Simulation summary

According to DFT-HSE06, InGa5Al2O12 (space group P1) has a cell volume of 199.8 Å³ and a number of atoms in the cell of 20.

According to DFT-r2SCAN, Cd4SSe3 (space group Pmn21) has a cell volume of 447.2 Å³, a number of formula units Z of 2 and a volume per atom of 27.95 Å³.

According to PET-OMat-S (machine-learned potential), ZnV2O6 (zinc metavanadate) (space group C2) has a cell volume V (18 atoms) of 262.6 Å³ and a volume per atom of 14.59 Å³.

According to DFT-r2SCAN, Co2GeSnZn2 (space group Amm2) has a cell volume of 186.9 Å³ and a number of formula units Z of 2.

According to SevenNet-0 (machine-learned potential), Sn2BiTeSe3 (space group C2) has a volume of the unit cell (28 atoms) of 895.5 Å³.

At the DFT-PBEsol level, Na5AgAs2 (space group R-3m) shows a volume of the conventional unit cell (hexagonal axes, 24 atoms) of 561.1 Å³ and a volume per atom of 23.38 Å³.

At the DFT-r2SCAN level, As3Fe (space group C2/c) shows a unit cell volume of 1101 Å³ and a number of formula units Z of 16.

According to optB88-vdW, NdTe2 (neodymium ditelluride) (space group P4/nmm) has a volume of the unit cell of 187.4 Å³, a number of formula units Z of 2 and a volume per atom of 31.23 Å³.

At the DFT-HSE06 level, Al2CuNaSe4 (space group I-4) shows a conventional cell volume (16 atoms) of 387.4 Å³.

At the r²SCAN+rVV10 level, CeCuF6 (space group C2/m) shows a cell volume V (16 atoms) of 273.6 Å³.

According to DFT-PBEsol, In5Sn6 (space group C2/m) has a volume of the unit cell (Z = 2) of 592.7 Å³ and a volume per atom of 26.94 Å³.

According to SevenNet-l3i5 (machine-learned potential), F2GaMoO (space group P4/mmm) has a cell volume V of 78.46 Å³, a number of atoms in the cell of 5 and a volume per atom of 15.69 Å³.

According to HISS, NbTa6W5 (space group Immm) has a cell volume V of 405.4 Å³ and a number of atoms in the cell of 24.

At the DFT-PBEsol level, C2GeSiTa4 (space group P-6m2) shows a unit cell volume of 109.8 Å³ and a number of formula units Z of 1.

According to rVV10, TiPtS2Se2 (space group C2/m) has a unit-cell volume of 257.3 Å³ and a number of atoms in the cell of 12.

According to DFT-r2SCAN, AgAl3As2Te2 (space group P-4m2) has a unit-cell volume (Z = 1) of 212.6 Å³.

According to DFT-r2SCAN, rock salt hafnium(III) nitride (space group Fm-3m) has a conventional cell volume of 92.24 Å³ and a number of atoms in the cell of 8.

At the MACE-MPA-0 (machine-learned potential) level, ordered Zr0.5Ti0.5O2 (space group F-43m) shows a unit-cell volume of 674.3 Å³ and a number of atoms in the cell of 24.

At the SevenNet-0 (machine-learned potential) level, AsGeLa4Se2 (space group Cmmm) shows a unit cell volume (16 atoms) of 468.1 Å³.

At the PET-OMat-S (machine-learned potential) level, TaNi2Pd (space group Pmmn) shows a cell volume V of 107.4 Å³, a number of formula units Z of 2 and a volume per atom of 13.42 Å³.

At the DFT-r2SCAN level, AgAl3 (space group I4/mmm) shows a unit cell volume (Z = 2) of 132.0 Å³ and a volume per atom of 16.50 Å³.

According to DFT-PBEsol, ilmenite nickel titanium trioxide (space group R-3) has a unit cell volume (hexagonal axes) of 293.9 Å³ and a number of atoms in the cell of 30.

According to r²SCAN+rVV10, Li6O4Zn (space group P42/nmc) has a unit cell volume (Z = 2) of 192.9 Å³ and a volume per atom of 8.770 Å³.

According to DFT-PBE, AgAu4Pd (space group P-6m2) has a volume of the unit cell of 106.6 Å³ and a number of formula units Z of 1.

At the PET-OMAD-S (machine-learned potential) level, La10NP (space group P2/m) shows a unit cell volume (Z = 1) of 381.7 Å³ and a volume per atom of 31.80 Å³.

At the DFT-r2SCAN level, MgEr (space group Pm-3m) (remark: doubtful) shows a cell volume V (2 atoms) of 54.31 Å³.

At the DFT-r2SCAN level, MgZrO3 (magnesium zirconium trioxide) (space group R-3) shows a cell volume (hexagonal axes, 30 atoms) of 348.0 Å³.

At the SevenNet-0 (machine-learned potential) level, Ca2CuO2Cl2 (CCOC) (space group I4/mmm) shows a unit cell volume of 232.9 Å³ and a number of atoms in the cell of 14.

According to SevenNet-l3i5 (machine-learned potential), Fe5GaSn2 (space group Cmmm) (remark: doubtful: it relaxed to a cell whose proportions differ from the given one's by over 8%) has a cell volume of 229.0 Å³, a number of formula units Z of 2 and a volume per atom of 14.31 Å³.

At the SCAN level, Cs2NaNbSe4 (space group I-42m) shows a volume of the conventional unit cell (16 atoms) of 561.7 Å³.

According to r²SCAN+rVV10, CdCu2S4Si (space group I-42m) has a unit-cell volume (16 atoms) of 301.6 Å³.

According to MACE-MPA-0 (machine-learned potential), CoFeNi (space group P3m1) has a unit cell volume of 33.94 Å³, a number of atoms in the cell of 3 and a volume per atom of 11.31 Å³.